Calculated properties

Compound, Space group, Method, Result
Ta₄Co₃, "I-43d, No. 220", PBE, cell volume V (28 atoms) 430.9 Å³
Li₄PbP₂, "R-3m, No. 166", MACE-MPA-0 (machine-learned potential), cell volume V (hexagonal axes) 428.7 Å³; number of atoms in the cell 21; volume per atom 20.42 Å³
Ge₃PbC₄, "Pm, No. 6", optB88-vdW, cell volume V (Z = 1) 126.7 Å³
Sn₂CdHgS₄, "P2/m, No. 10", PBEsol, cell volume V 194.9 Å³; number of formula units Z 1
HfPd₅Zn, "P4/mmm, No. 123", TPSS, cell volume V 112.2 Å³; number of atoms in the cell 7; volume per atom 16.02 Å³
NiTiWO₆, "P-31c, No. 163", r2SCAN+U, cell volume V (Z = 2) 193.5 Å³; volume per atom 10.75 Å³
Mn₂TiS₆, "P-3m1, No. 164", r2SCAN+rVV10, cell volume V 167.4 Å³; number of formula units Z 1; volume per atom 18.60 Å³
2H-GaSb, -, SCAN, cell volume V 114.4 Å³; number of formula units Z 2
ZrHfS4, P-6m2, LDA, cell volume V 124.1 Å³; number of formula units Z 1; volume per atom 20.69 Å³
Ba₃Pb₂(BO₃)₃Cl, "C222₁, No. 20", r2SCAN+rVV10, cell volume V 1178 Å³; number of atoms in the cell 72
TiRh, "Cmcm, No. 63", r²SCAN, cell volume V (16 atoms) 241.3 Å³
Na₂YAuBr₆, "Fm-3m, No. 225", revPBE, cell volume V (Z = 4) 1416 Å³